DFT results

PBEsol gives gamma-germanium(IV) nitride (space group Fd-3m) a volume of the conventional unit cell (56 atoms) of 557.4 Å³. HSE06 predicts that NiV2Si2 (space group P4/mbm) has a volume of the conventional unit cell of 122.7 Å³ and a number of formula units Z of 2. r²SCAN predicts that TaSiGe (space group P3212) has a volume of the conventional unit cell (Z = 3) of 136.8 Å³. HSE06 predicts that body-centered tetragonal indium metal has a volume of the conventional unit cell (2 atoms) of 53.28 Å³. PBE gives Al2AsP (space group P21/m) a volume of the conventional unit cell of 366.2 Å³ and a number of atoms in the cell of 16. HSE06 gives SnInPd (space group Cmmm) a volume of the conventional unit cell of 257.6 Å³ and a number of formula units Z of 4. r²SCAN predicts that HgPbCs2O4 (space group C2) has a volume of the conventional unit cell of 351.4 Å³ and a number of formula units Z of 2. r²SCAN predicts that KNi2Se2 (space group I4/mmm) has a volume of the conventional unit cell (Z = 2) of 199.4 Å³. r²SCAN gives AuPd5P (space group P4/mmm) a volume of the conventional unit cell (Z = 1) of 107.2 Å³. rev-vdW-DF2 predicts that 1T-HfTe2 (space group P-3m1) has a volume of the conventional unit cell (Z = 1) of 89.31 Å³ and a volume per atom of 29.77 Å³. PET-OMat-S (machine-learned potential) predicts that AgScO2 (space group R-3m) has a volume of the conventional unit cell (hexagonal axes) of 155.0 Å³ and a number of formula units Z of 3. r2SCAN+rVV10 gives zinc blende cadmium(II) sulfide (space group F-43m) a volume of the conventional unit cell (8 atoms) of 200.1 Å³. PET-OMAD-S (machine-learned potential) gives Ni3PtGeSi3 (space group Pm) a volume of the conventional unit cell of 103.6 Å³ and a number of atoms in the cell of 8. r²SCAN predicts that AgRe (space group Cmmm) has a volume of the conventional unit cell of 63.73 Å³, a number of atoms in the cell of 4 and a volume per atom of 15.93 Å³. optB86b-vdW gives Bi2Sc3Se (space group Immm) a volume of the conventional unit cell of 294.1 Å³ and a number of atoms in the cell of 12. SevenNet-0 (machine-learned potential) gives GaTi3N (space group R-3m) a volume of the conventional unit cell (hexagonal axes, Z = 3) of 207.0 Å³ and a volume per atom of 13.80 Å³. PET-OMat-S+D3(BJ) (machine-learned potential) gives In4P2AsSb (space group Pm) a volume of the conventional unit cell of 228.8 Å³, a number of formula units Z of 1 and a volume per atom of 28.59 Å³. r2SCAN+rVV10 predicts that BeAlSiO5H (space group P21/c) has a volume of the conventional unit cell of 309.6 Å³ and a number of atoms in the cell of 36. r2SCAN+D4 gives LiOH·H2O (space group C2/m) a volume of the conventional unit cell (24 atoms) of 177.1 Å³ and a volume per atom of 7.380 Å³. r2SCAN+rVV10 gives CdLi2O2 (space group P-3m1) a volume of the conventional unit cell (Z = 1) of 50.00 Å³. MEAM (force field) predicts that body-centered cubic palladium has a volume of the conventional unit cell of 28.20 Å³ and a number of atoms in the cell of 2. MACE-MPA-0 (machine-learned potential) predicts that NbTa2TiO8 (space group Pmm2) (remark: doubtful: it relaxed to a cell whose proportions differ from the given one's by over 8%) has a volume of the conventional unit cell (12 atoms) of 217.6 Å³. r²SCAN gives erbium ruthenate pyrochlore a volume of the conventional unit cell (Z = 8) of 1024 Å³. PBEsol predicts that NiCuTe2 (space group R-3m) has a volume of the conventional unit cell (hexagonal axes, Z = 3) of 225.0 Å³ and a volume per atom of 18.75 Å³. r2SCAN+rVV10 gives VNaTe2 (space group C2/m) a volume of the conventional unit cell of 206.9 Å³, a number of atoms in the cell of 8 and a volume per atom of 25.86 Å³. r²SCAN gives Bi2K4O5 (space group P-1) a volume of the conventional unit cell (22 atoms) of 453.9 Å³. r²SCAN gives CsRbAgCl7 (space group I-4m2) a volume of the conventional unit cell (20 atoms) of 611.8 Å³ and a volume per atom of 30.59 Å³. PBEsol gives CdZnMg2O4 (space group C2/m) a volume of the conventional unit cell of 166.6 Å³ and a number of formula units Z of 2. r²SCAN predicts that Cu4KTe4 (space group R-3m) has a volume of the conventional unit cell (hexagonal axes, Z = 6) of 1524 Å³. r²SCAN gives Pd3ZrB (space group Pm-3m) a volume of the conventional unit cell (Z = 1) of 75.21 Å³ and a volume per atom of 15.04 Å³. r2SCAN+rVV10 predicts that Nb3I6F (space group Cmce) has a volume of the conventional unit cell of 2648 Å³ and a number of formula units Z of 8. PBEsol gives Na3CrSiCO7 (space group P21/m) a volume of the conventional unit cell of 298.1 Å³ and a number of formula units Z of 2.